YAl₃Cl₁₂ in P3₁12, no. 151 / HSE06 / computed band gap 5.56 eV